revPBE run on trigonal dichromium nitride (Cr2N) [P-31m, #162] finished: cell volume (Z = 3) = 90.36 Å³